Compound; Symmetry; Functional; Remark; Result
Ir1 Na1 O2; R-3m; r2SCANh; -; total magnetic moment 0.00 μB/formula unit
S4 Sn2 Zr1; Pbam; r2SCAN+rVV10; -; net moment per formula unit 0.00 μB
Cu1 Na1 Te1; Pnma; DFT (r2SCAN); -; total magnetic moment 0.00 μB per formula unit
Ca1 Li2 Pa1 Se4; I-4m2; DFT (r2SCAN); -; magnetic moment per formula unit 0.00 μB
La2 Mn2 O3 Te2; I4/mmm; Hartree-Fock; -; net magnetic moment 0.00 μB per formula unit
Co3 Fe2 In1; C2/m; DFT (r2SCAN); another spin order may be lower; total magnetic moment 10.61 μB per formula unit
As2 Mg1 Zn2; P42/nmc; DFT (r2SCAN); -; magnetic moment per formula unit 0.00 μB
Ba3AlTa2NbO12; C2/m; hybrid DFT (HSE06); -; magnetic moment per formula unit 0.00 μB
Ge3 N5 Ti1; P3m1; DFT (r2SCAN); -; total magnetic moment per formula unit 0.00 Bohr magnetons
Ni3 S4; Fd-3m; optB86b-vdW; -; total magnetic moment 0.00 μB per formula unit
RbNaSe2O7; P-1; DFT (r2SCAN); -; magnetic moment 0.00 μB/formula unit
YS2VO8; Aem2; PBE+U; -; total magnetic moment 0.00 μB per formula unit
TlTaO3; Fd-3m; r2SCAN+rVV10; -; total spin moment per formula unit 0.00 μB
Co1 Li1 Mg1 Mn2 O8 Zn1; P43; hybrid DFT (HSE06); -; net magnetic moment 6.00 μB/formula unit
Mn1 Te2 Tl2; Ibam; r2SCAN+rVV10; -; net moment per formula unit 0.00 μB
Al4 Co3 Ni1; P3m1; DFT (r2SCAN); another spin order may be lower; total magnetic moment per formula unit 5.15 Bohr magnetons
Cu4 O4 V1; Immm; r2SCAN+U; -; total magnetic moment per formula unit 0.00 Bohr magnetons
Rb2MnV2O7; P42/mnm; r2SCAN+U; -; total spin moment 0.00 μB/formula unit
La4MgMo2O12; C2/m; r2SCAN+U; -; magnetic moment 0.00 μB/formula unit
Br1 Cl1 Na2; R-3m; DFT (r2SCAN); -; total spin moment per formula unit 0.00 μB
F2 Hg1; I41/amd; DFT (r2SCAN); -; magnetic moment 0.00 μB per formula unit
TlLuSe2; Fd-3m; r2SCAN+rVV10; -; magnetic moment per formula unit 0.00 μB
SrCaLa3AlO8; Amm2; hybrid DFT (HSE06); -; magnetic moment 0.00 μB per formula unit
Al2 La1 N3; Cmc21; DFT (r2SCAN); -; total spin moment 0.00 μB per formula unit